Computed values

We ran r²SCAN on CrPd14Sn in P4/mmm, tetragonal and found that its volume of the unit cell (Z = 1) is 242.2 Å³.
When ZrTaC2 in P4/mmm is calculated with GGA-PBEsol, the volume of the unit cell (Z = 1) is 46.99 Å³ and the volume per atom is 11.75 Å³.
We ran PBE+U on Cs2Fe3TiF12 in C2/m, monoclinic and found that its volume of the unit cell (Z = 2) is 626.4 Å³.
When LiPbF3 in Pm-3m is calculated with PET-MAD-S 1.6 (machine-learned potential), the volume of the unit cell (5 atoms) is 57.94 Å³.